formula; space group; method; result
chalcopyrite AgGaS2; I-42d; r2SCAN; "volume of the conventional unit cell 343.8 Å³; number of atoms in the cell 16; volume per atom 21.49 Å³"
chalcopyrite CuGaS2; -; r2SCAN; volume of the conventional unit cell (Z = 4) 297.5 Å³
PbCuF4; C2/m; PBEsol; "volume of the conventional unit cell 182.2 Å³; number of atoms in the cell 12"
LaTi2Si2C; P4/mmm; PET-OMAD-S (machine-learned potential); "volume of the conventional unit cell (Z = 1) 99.03 Å³; volume per atom 16.51 Å³"